- Zr4BN3 (space group Pm-3m): r2SCAN+rVV10 total magnetic moment per formula unit 0.00 μB